Calculated properties

PtAlTe in P21/c, (100) facet, slab: large / the study of adsorption in HSE06 (starting from r2SCAN+rVV10's structures) / energy of adsorption of CO from the Heyd–Scuseria–Ernzerhof (HSE06) functional -0.98 eV